Ga2AlP3 in I-4m2 by PBEsol => lowest optical phonon at the zone centre (negative if imaginary) 96.10 cm⁻¹, mean linear thermal expansion coefficient at 300 K 4.288 10⁻⁶/K, mean Grüneisen parameter at 300 K 0.624, heat capacity at constant pressure at 300 K 128.88 J/(mol K), entropy at 298.15 K 147.72 J/(mol K)
Cs3BiBr6 in P42/m by PBEsol, harmonic => ratio of the lowest phonon gap's upper edge to its lower (1 if there is no gap) by PBEsol 1.46, zero-point energy by PBEsol 12.6 meV per atom, vibrational entropy at 298 K by PBEsol 574 J/(mol K)
ThRuPN in P4/nmm by PET-MAD, quasi-harmonic to first order, at constant pressure (on a structure that the potential relaxed and DFT didn't) => heat capacity at constant pressure at 300 K by a learned potential 86.0 J/(mol K)
LiAuGa in P63/mmc by PBEsol, quasi-harmonic to first order, at constant pressure, with the electrons' part, if any => heat capacity at constant pressure at 300 K by PBEsol 72.9 J/(mol K)